Calculated properties

Formula & Symmetry & Method & Result \\
\hline
BaTb2NiO5 & Immm, orthorhombic & r2SCAN+U & cell volume V 248.8 Å³; number of formula units Z 2 \\
Hf5As4 & I4/m, tetragonal & r²SCAN & cell volume V (18 atoms) 370.8 Å³ \\
SrGeTeS6 & P-31c, trigonal & r²SCAN & unit cell volume (18 atoms) 449.0 Å³; volume per atom 24.95 Å³ \\
NbS2ICl & P-1, triclinic & r2SCAN+rVV10 & cell volume 251.7 Å³; number of atoms in the cell 10 \\
TiNiGe2 & P4/nmm, tetragonal & r2SCAN+rVV10 & unit cell volume 114.6 Å³; number of formula units Z 2 \\
Hf3W2C2N3 & R3m, rhombohedral & MACE-MPA-0 (machine-learned potential) & unit-cell volume (hexagonal axes, 30 atoms) 339.0 Å³ \\
PtPdSi2 & R3m, rhombohedral & GGA-PBEsol & unit cell volume (hexagonal axes) 171.1 Å³; number of formula units Z 3 \\
Cs2MoO2S2 & P21/c, monoclinic & r2SCAN+rVV10 & cell volume 789.6 Å³; number of formula units Z 4 \\
SrAl2PtPb & Fmm2 & SevenNet-0 (machine-learned potential) & cell volume (20 atoms) 477.4 Å³ \\
orthorhombic NiGe & Pnma, orthorhombic & GGA-PBEsol & unit cell volume (8 atoms) 105.0 Å³ \\
GdS2 & P21/c & r²SCAN & unit cell volume (Z = 4) 248.9 Å³; volume per atom 20.74 Å³ \\
Mg3HfTi2N6 & C2/m, monoclinic & SevenNet-l3i5 (machine-learned potential) & cell volume V (Z = 2) 250.1 Å³; volume per atom 10.42 Å³ \\